According to r2SCAN, GaZr2Y2Sb (space group I4mm) has a mean interband ε2 from 800 to 2500 nm of 28.

At the r2SCAN+rVV10 level, HfSrAs2 (space group R3m) shows a volume of 24.6 Å³ per atom.

According to r2SCAN, SnTi2HfC (space group P4/mmm) has a mean Bader basin volume (Hf) of 14.8 Å³, a mean Bader basin volume (Ti) of 11.5 Å³, a mean Bader basin volume (Sn) of 29.4 Å³ and a mean Bader basin volume (C) of 14.0 Å³.

At the r2SCAN+rVV10 level, the tantalum diantimonide (10-1) [C2/m]/rubidium tetrachlorozincate (001) [Pnma] interface shows a shortest distance across of 3.54 Å and an interface dipole of 0.29 eV.